DFT results

When hole carriers in C$_{6}$H$_{12}$Cl$_{2}$GeSe$_{2}$ in Cmc2$_{1}$ is calculated with r²SCAN with spin–orbit coupling, the maximum power factor per unit relaxation time (PF/τ) at room temperature is 43 ×10¹⁰ W/(m K² s), the maximum power factor per unit relaxation time (PF/τ) at 600 K is 66 ×10¹⁰ W/(m K² s) and the maximum power factor per unit relaxation time (PF/τ) at 900 K is 79 ×10¹⁰ W/(m K² s).

When hole carriers in barium trisulfide in P$\bar{4}$2$_{1}$m is calculated with HSE06 with spin–orbit coupling, the (S²σ/τ)_max at room temperature subject to abs(S) ≥ 100 μV/K is 11 ×10¹⁰ W/(m K² s).

We ran HSE06 with spin–orbit coupling on electrons in BiAlO3 in Pcca and found that its maximum power factor per unit relaxation time (PF/τ) at 600 K is 7.0 ×10¹⁰ W/(m K² s) and its maximum power factor per unit relaxation time (PF/τ) at 900 K is 12 ×10¹⁰ W/(m K² s).

We ran r²SCAN with spin–orbit coupling on electrons in CdZn4Se5 in I-4m2 and found that its maximum power factor per unit relaxation time (PF/τ) at room temperature is 1.4 ×10¹⁰ W/(m K² s), its maximum power factor per unit relaxation time (PF/τ) at 600 K is 3.8 ×10¹⁰ W/(m K² s) and its maximum power factor per unit relaxation time (PF/τ) at 900 K is 6.8 ×10¹⁰ W/(m K² s).

When hole carriers in Ge$_{2}$O$_{6}$Zr in C2/c is calculated with HSE06 with spin–orbit coupling, the maximum power factor per unit relaxation time (PF/τ) at room temperature is 11 ×10¹⁰ W/(m K² s), the maximum power factor per unit relaxation time (PF/τ) at 600 K is 16 ×10¹⁰ W/(m K² s) and the maximum power factor per unit relaxation time (PF/τ) at 900 K is 18 ×10¹⁰ W/(m K² s).

We ran r²SCAN with spin–orbit coupling on electrons as charge carriers in ordered Ag$_{2}$Te$_{0.75}$Se$_{0.25}$ in P1 (remark: The undoped crystal's own electrons and holes change the coefficient by 10 μV/K or more up to 10¹⁹ per cm³ at 600 K and up to 10¹⁹ at 900 K, and the second set's often at heavier doping and lower temperature too. Those values hang on the gap, and on giving electrons and holes the same relaxation time. r2SCAN usually makes a gap too narrow. HSE06 gives these bands a gap of 0.56 eV) and found that its maximum power factor per unit relaxation time (PF/τ) at room temperature is 2.3 ×10¹⁰ W/(m K² s), its maximum power factor per unit relaxation time (PF/τ) at 600 K is 5.5 ×10¹⁰ W/(m K² s) and its maximum power factor per unit relaxation time (PF/τ) at 900 K is 10 ×10¹⁰ W/(m K² s).

We ran r²SCAN with spin–orbit coupling on electrons as charge carriers in alpha-cristobalite silicon(IV) oxide in P4$_{1}$2$_{1}$2 and found that its maximum power factor per unit relaxation time (PF/τ) at room temperature is 3.1 ×10¹⁰ W/(m K² s), its maximum power factor per unit relaxation time (PF/τ) at 600 K is 8.6 ×10¹⁰ W/(m K² s) and its maximum power factor per unit relaxation time (PF/τ) at 900 K is 16 ×10¹⁰ W/(m K² s).

When electrons in ZnMoN2 in P63mc is calculated with HSE06 with spin–orbit coupling, the maximum power factor per unit relaxation time (PF/τ) at room temperature is 17 ×10¹⁰ W/(m K² s), the maximum power factor per unit relaxation time (PF/τ) at 600 K is 49 ×10¹⁰ W/(m K² s) and the maximum power factor per unit relaxation time (PF/τ) at 900 K is 91 ×10¹⁰ W/(m K² s).

We ran HSE06 with spin–orbit coupling on electrons as charge carriers in AsBeNa in P6$_{3}$/mmc and found that its maximum power factor per unit relaxation time (PF/τ) at room temperature is 25 ×10¹⁰ W/(m K² s), its maximum power factor per unit relaxation time (PF/τ) at 600 K is 79 ×10¹⁰ W/(m K² s) and its maximum power factor per unit relaxation time (PF/τ) at 900 K is 130 ×10¹⁰ W/(m K² s).

When electrons as charge carriers in sulvanite copper niobium sulfide is calculated with HSE06 with spin–orbit coupling, the maximum power factor per unit relaxation time (PF/τ) at room temperature is 14 ×10¹⁰ W/(m K² s), the maximum power factor per unit relaxation time (PF/τ) at 600 K is 34 ×10¹⁰ W/(m K² s) and the maximum power factor per unit relaxation time (PF/τ) at 900 K is 45 ×10¹⁰ W/(m K² s).

When hole carriers in S$_{3}$SbY in P2$_{1}$/m is calculated with r²SCAN with spin–orbit coupling (remark: The undoped crystal's own electrons and holes change the coefficient by 10 μV/K or more up to 10¹⁸ per cm³ at 900 K, and the second set's often at heavier doping and lower temperature too. Those values hang on the gap, and on giving electrons and holes the same relaxation time. r2SCAN usually makes a gap too narrow. HSE06 gives these bands a gap of 1.36 eV), the maximum power factor per unit relaxation time (PF/τ) at room temperature is 7.7 ×10¹⁰ W/(m K² s), the maximum power factor per unit relaxation time (PF/τ) at 600 K is 18 ×10¹⁰ W/(m K² s) and the maximum power factor per unit relaxation time (PF/τ) at 900 K is 27 ×10¹⁰ W/(m K² s).

We ran r²SCAN with spin–orbit coupling on electrons as charge carriers in Ca$_{4}$N$_{12}$P$_{6}$S in I$\bar{4}$3m and found that its (S²σ/τ)_max at room temperature subject to abs(S) ≥ 100 μV/K is 3.0 ×10¹⁰ W/(m K² s) and its (S²σ/τ)_max at T = 600 K subject to abs(S) ≥ 100 μV/K is 9.7 ×10¹⁰ W/(m K² s).

When electrons in Zr3Ni4Bi2Sb2 in I-42m is calculated with HSE06 with spin–orbit coupling, the maximum power factor per unit relaxation time (PF/τ) at room temperature is 10 ×10¹⁰ W/(m K² s), the maximum power factor per unit relaxation time (PF/τ) at 600 K is 35 ×10¹⁰ W/(m K² s) and the maximum power factor per unit relaxation time (PF/τ) at 900 K is 64 ×10¹⁰ W/(m K² s).

When electrons as charge carriers in defect chalcopyrite cadmium gallium sulfide is calculated with HSE06 with spin–orbit coupling, the maximum power factor per unit relaxation time (PF/τ) at room temperature is 2.0 ×10¹⁰ W/(m K² s), the maximum power factor per unit relaxation time (PF/τ) at 600 K is 5.4 ×10¹⁰ W/(m K² s) and the maximum power factor per unit relaxation time (PF/τ) at 900 K is 9.7 ×10¹⁰ W/(m K² s).

We ran r²SCAN with spin–orbit coupling on electrons in MgInGaTe4 in I-4 and found that its maximum power factor per unit relaxation time (PF/τ) at room temperature is 11 ×10¹⁰ W/(m K² s), its maximum power factor per unit relaxation time (PF/τ) at 600 K is 37 ×10¹⁰ W/(m K² s) and its maximum power factor per unit relaxation time (PF/τ) at 900 K is 62 ×10¹⁰ W/(m K² s).

We ran HSE06 with spin–orbit coupling on hole carriers in Ba$_{3}$Se$_{8}$V$_{2}$ in R$\bar{3}$m and found that its maximum power factor per unit relaxation time (PF/τ) at 600 K is 19 ×10¹⁰ W/(m K² s) and its maximum power factor per unit relaxation time (PF/τ) at 900 K is 31 ×10¹⁰ W/(m K² s).

When electrons as charge carriers in Bi$_{2}$Ca$_{4}$Te in I$\bar{4}$2d is calculated with r²SCAN with spin–orbit coupling (remark: The undoped crystal's own electrons and holes change the coefficient by 10 μV/K or more up to 10¹⁹ per cm³ at 900 K, and the second set's often at heavier doping and lower temperature too. Those values hang on the gap, and on giving electrons and holes the same relaxation time. r2SCAN usually makes a gap too narrow. HSE06 gives these bands a gap of 1.19 eV), the maximum power factor per unit relaxation time (PF/τ) at room temperature is 22 ×10¹⁰ W/(m K² s), the maximum power factor per unit relaxation time (PF/τ) at 600 K is 38 ×10¹⁰ W/(m K² s) and the maximum power factor per unit relaxation time (PF/τ) at 900 K is 45 ×10¹⁰ W/(m K² s).

We ran r²SCAN with spin–orbit coupling on holes in Ca2Hf3O8 in C2/m and found that its maximum power factor per unit relaxation time (PF/τ) at room temperature is 24 ×10¹⁰ W/(m K² s), its maximum power factor per unit relaxation time (PF/τ) at 600 K is 30 ×10¹⁰ W/(m K² s) and its maximum power factor per unit relaxation time (PF/τ) at 900 K is 30 ×10¹⁰ W/(m K² s).

When electrons as charge carriers in strontium oxyorthosilicate in I4/mcm is calculated with r²SCAN with spin–orbit coupling, the (S²σ/τ)_max at room temperature subject to abs(S) ≥ 100 μV/K is 8.6 ×10¹⁰ W/(m K² s).

We ran r²SCAN with spin–orbit coupling on electrons as charge carriers in BaBiFSe$_{2}$ in P4/nmm (remark: The undoped crystal's own electrons and holes change the coefficient by 10 μV/K or more up to 10¹⁹ per cm³ at 600 K and up to 10¹⁹ at 900 K, and the second set's often at heavier doping and lower temperature too. Those values hang on the gap, and on giving electrons and holes the same relaxation time. r2SCAN usually makes a gap too narrow. HSE06 gives these bands a gap of 0.54 eV) and found that its maximum power factor per unit relaxation time (PF/τ) at room temperature is 13 ×10¹⁰ W/(m K² s), its maximum power factor per unit relaxation time (PF/τ) at 600 K is 25 ×10¹⁰ W/(m K² s) and its maximum power factor per unit relaxation time (PF/τ) at 900 K is 43 ×10¹⁰ W/(m K² s).

We ran r²SCAN with spin–orbit coupling on electrons as charge carriers in C$_{3}$H$_{4}$KN$_{7}$O in P2$_{1}$ (remark: The electrons are so heavy that they may hop rather than move in bands, which the calculation assumes) and found that its maximum power factor per unit relaxation time (PF/τ) at 600 K is 6.4 ×10¹⁰ W/(m K² s) and its maximum power factor per unit relaxation time (PF/τ) at 900 K is 5.6 ×10¹⁰ W/(m K² s).

When electrons in SrSnSeS in Pmm2 is calculated with r²SCAN with spin–orbit coupling (remark: The undoped crystal's own electrons and holes change the coefficient by 10 μV/K or more up to 10¹⁸ per cm³ at 600 K and up to 10¹⁹ at 900 K, and the second set's often at heavier doping and lower temperature too. Those values, of which some even have their sign reversed, hang on the gap, and on giving electrons and holes the same relaxation time. r2SCAN usually makes a gap too narrow. HSE06 gives these bands a gap of 0.47 eV), the (S²σ/τ)_max at room temperature subject to abs(S) ≥ 100 μV/K is 2.1 ×10¹⁰ W/(m K² s), the (S²σ/τ)_max at T = 600 K subject to abs(S) ≥ 100 μV/K is 7.8 ×10¹⁰ W/(m K² s) and the (S²σ/τ)_max at T = 900 K subject to abs(S) ≥ 100 μV/K is 26 ×10¹⁰ W/(m K² s).

We ran HSE06 with spin–orbit coupling on electrons as charge carriers in alpha-hafnium oxyphosphate in C2/m and found that its maximum power factor per unit relaxation time (PF/τ) at room temperature is 10 ×10¹⁰ W/(m K² s), its maximum power factor per unit relaxation time (PF/τ) at 600 K is 14 ×10¹⁰ W/(m K² s) and its maximum power factor per unit relaxation time (PF/τ) at 900 K is 15 ×10¹⁰ W/(m K² s).

We ran HSE06 on electrons as charge carriers in N$_{2}$S$_{3}$Sm$_{4}$ in C2/m and found that its maximum power factor per unit relaxation time (PF/τ) at room temperature is 9.8 ×10¹⁰ W/(m K² s), its maximum power factor per unit relaxation time (PF/τ) at 600 K is 19 ×10¹⁰ W/(m K² s) and its maximum power factor per unit relaxation time (PF/τ) at 900 K is 26 ×10¹⁰ W/(m K² s).